{"compound": "ThCr2Si2-type NpCo₂Si₂", "method": "r2SCAN", "remark": "not the ground state", "net moment [μB per formula unit]": 3.98}
{"compound": "Mn₂Ru₄SiGe", "space_group": "#123", "method": "HSE06", "remark": "another spin order may be lower", "total magnetic moment per formula unit [μB]": 6.30}
{"compound": "La₂MnAlO₆", "space_group": "#123", "method": "SCAN", "remark": "other calculations of this phase find no net moment", "net moment [μB/formula unit]": 4.00}
{"compound": "ScCu₂", "space_group": "#139", "method": "r2SCAN", "net moment [μB/formula unit]": 0.00}
{"compound": "LiFeF₆", "space_group": "#148", "method": "AK13", "remark": "other calculations of this phase find no net moment", "total magnetic moment per formula unit [μB]": 3.00}
{"compound": "Ta₄Se₉", "space_group": "#38", "method": "r2SCAN+rVV10", "net magnetic moment [μB/formula unit]": 0.00}
{"compound": "Cu₃ZnS₈", "space_group": "#148", "method": "r2SCAN+rVV10", "net moment [μB/formula unit]": 0.00}
{"compound": "Y₃Zn₂N₄", "space_group": "#166", "method": "r2SCAN", "magnetic moment [μB/formula unit]": 0.00}